Simulation summary

SevenNet-0+D3(BJ) (machine-learned potential) predicts that Mg2Cd2Se2TeS (P1) has a unit cell volume (8 atoms) of 220.8 Å³.

HSE06 predicts that Sr5Ta4O15 (P-3m1) has a unit cell volume of 320.4 Å³ and a number of atoms in the cell of 24.